Calculations on Nb2GaN (space group P63/mmc) with r2SCAN meta-GGA yield a minimum Nb–N interatomic distance of 2.20 Å and a minimum Nb–Ga interatomic distance of 2.81 Å.